Calculated properties

Within r²SCAN+D3(BJ), C₄H₁₀Cl₂N₁₀Zn (space group #15) is found to have a cell volume (Z = 4) of 1154 Å³.
Within r2SCAN, Sc₆CoSb₂ (space group #189) is found to have a cell volume (9 atoms) of 197.3 Å³.
IrTe₂I (space group #14) was studied in r²SCAN+rVV10, where its cell volume (16 atoms) equals 452.3 Å³ and its volume per atom equals 28.27 Å³.
Within PBEsol, HfNb₃N₄ (space group #44) is found to have a cell volume of 170.1 Å³ and a number of formula units Z of 2.